Calculated properties

According to DFT-r2SCAN, InGa2N3 (Cmc21) has a mean polar LO phonon energy of 82 meV.
According to DFT-r2SCAN, BiGaO2S (P4mm) has a mean polar LO phonon energy of 49 meV.